First-principles data

Compound, Space group, Method, Incompressibility [GPa]
orthorhombic HfSiC2, Pmn21, PET-OMAD-S (machine-learned potential), 210